Simulation summary

DFT (r2SCAN) predicts that MnSr$_{2}$N$_{3}$ (space group Cmce, No. 64) has a Neel temperature of 65 K, a mean field temperature of 164 K, a Curie Weiss temperature of -156 K, a magnon bandwidth of 50 meV and a fastest magnon speed of 22 km/s.
r2SCAN+U gives NH$_{6}$FeAs$_{2}$O$_{8}$ (space group P$\bar{1}$, No. 2) a Neel temperature of 24 K, a mean field temperature of 43 K, a Curie Weiss temperature of -55 K, a magnon bandwidth of 5.2 meV, a fastest magnon speed of 2.9 km/s and a slowest magnon speed of 0.85 km/s.
r2SCAN+rVV10 predicts that C$_{6}$H$_{14}$CuN$_{2}$O$_{6}$ (space group P2$_{1}$, No. 4) has a Neel temperature of 1.2 K, a mean field temperature of 3.9 K, a Curie Weiss temperature of -0.077 K, a magnon bandwidth of 3.2 meV and a fastest magnon speed of 0.81 km/s.
r2SCAN+U gives SrMn(SeO3)2 (space group No. 14) a Neel temperature of 12 K, a mean field temperature of 21 K, a Curie Weiss temperature of -21 K, a magnon bandwidth of 2.2 meV, a fastest magnon speed of 1.3 km/s and a slowest magnon speed of 0.63 km/s.
DFT (r2SCAN) gives MnC4N6 (space group P42/mnm, No. 136) a Neel temperature of 35 K, a mean field temperature of 48 K, a Curie Weiss temperature of -60 K, a magnon bandwidth of 5.6 meV, a fastest magnon speed of 2.9 km/s and a slowest magnon speed of 2.3 km/s.
r2SCAN+rVV10 predicts that Rb2TcI4Cl2 (space group C2/m) has a Neel temperature of 12 K, a mean field temperature of 28 K, a Curie Weiss temperature of -56 K, a magnon bandwidth of 7.2 meV and a fastest magnon speed of 6.2 km/s.
r2SCAN+U predicts that CrO$_{5}$P (space group Cc, No. 9) has a Neel temperature of 8.9 K, a mean field temperature of 17 K, a Curie Weiss temperature of -13 K, a magnon bandwidth of 10 meV, a fastest magnon speed of 4.6 km/s and a slowest magnon speed of 2.0 km/s.
DFT (r2SCAN) predicts that Tc$_{2}$Sr$_{3}$O$_{7}$ (space group I4/mmm, No. 139) has a Neel temperature of 615 K, a mean field temperature of 1090 K, a Curie Weiss temperature of -989 K, a magnon bandwidth of 222 meV and a fastest magnon speed of 88 km/s.